1. Zr6Pt7Al16 (Fm-3m, cubic): r2SCAN pressure dependence ∂νi/∂P of the highest-frequency vibration 3.9 cm-1/GPa, γi of the highest-frequency mode 1.52, lowest mode Grüneisen constant from 50 cm-1 upwards 0.9, incompressibility 158 GPa
2. LaPd2Al3 (P6/mmm, hexagonal): r2SCAN pressure dependence ∂νi/∂P of the highest-frequency vibration 7.0 cm-1/GPa, γi of the highest-frequency mode 1.97, lowest mode Grüneisen constant from 50 cm-1 upwards 0.17, incompressibility 112 GPa
3. CaHPO3·H2O (P21/c): r2SCAN+rVV10 pressure dependence ∂νi/∂P of the highest-frequency vibration -17.2 cm-1/GPa, γi of the highest-frequency mode -0.24, lowest mode Grüneisen constant from 50 cm-1 upwards -2.2, incompressibility 48 GPa
4. CaLa2Cu2O6 (I4/mmm, tetragonal): r2SCAN pressure dependence ∂νi/∂P of the highest-frequency vibration 7.7 cm-1/GPa, γi of the highest-frequency mode 1.72, lowest mode Grüneisen constant from 50 cm-1 upwards 0.86, incompressibility 146 GPa